Task: estimate the r2SCAN result for C11b MoSi₂.
Answer: average phonon frequency of the Mo atoms 236 cm-1 and average phonon frequency of the Si atoms 323 cm-1